formula & symmetry & functional & unit-cell volume (hexagonal axes) [Å³] & number of formula units Z \\
\hline
rhombohedral Bi$_{2}$Te$_{2}$S & R3m, No. 160 & PBE+D3(BJ) & 458.4 & 3 \\